First-principles data

formula; space group; system; method; remark; result
Pd (111) bonded to MgWO4 (010); -; -; r2SCAN+rVV10 with HSE06 band edges; -; Schottky barrier to the conduction band 1.35 eV
D024 HfPt3; P63/mmc; electrons; HSE06 + spin-orbit coupling; -; "Seebeck coefficient at 900 K and a carrier concentration of 1e+18 cm⁻³ 1 uV/K; Seebeck coefficient at 900 K and a carrier concentration of 1e+19 cm⁻³ 1 uV/K; Seebeck coefficient at 900 K and a carrier concentration of 1e+20 cm⁻³ -2 uV/K; Seebeck coefficient at 900 K and a carrier concentration of 1e+21 cm⁻³ -17 uV/K"
Ta2B on top of CdS (0001); -; -; r2SCAN with HSE06 band edges; this method failed its lab check; "Schottky barrier to the conduction band 0.12 eV; Schottky barrier to the valence band 2.04 eV"
NaMn2MoF8; Cmmm; -; r2SCAN+U; -; conduction-band effective mass 0.57 mₑ
CrNb2O6; C2/m; -; HSE06; -; magnitude of the largest Cr magnetic moment within atomic spheres 3.12 μB
Pu3SnH; Pm-3m; -; r²SCAN; -; "interband contribution to ε_2 at 3 eV 13; interband contribution to ε_2 at 5 eV 8.1"
ZrV(PO4)2; C2/m; -; r2SCAN+U; -; Θ_CW -24 K
Nb2Rh5Pt5; C2/m; (100) facet, film 10.4 angstroms in thickness; PBEsol; -; γ_surf 2.61 J/m^2
SrRh2GaSi; P4/nmm; -; r²SCAN; -; "C11 183 GPa; C12 84.9 GPa; C13 101 GPa; C33 170 GPa; C44 53.3 GPa; C66 61.2 GPa"
CrTiN; P4/nmm; -; r²SCAN; -; "plasma energy 4.25 eV; r.m.s. Fermi speed 5.63 ×10⁵ m/s; product of electrical resistivity ρ and carrier mean free path λ 16.2 ×10⁻¹⁶ Ω m²; minimum plasma energy ħω_p 0.81 eV; maximum plasma frequency 5.17 eV; ρλ along the most favorable axis 10.9 ×10⁻¹⁶ Ω m²"
CaFeRuAs2; I-4m2; -; r²SCAN; -; "average Bader volume of Ca 14.3 Å³; average Bader volume of Fe 12.2 Å³; average Bader volume of Ru 18.9 Å³; average Bader volume of As 23.5 Å³"
Ni3AgAl4; R3m; (11-20) facet, film 5.4 angstroms in thickness; EAM (force field); -; γ_surf 1.21 J/m^2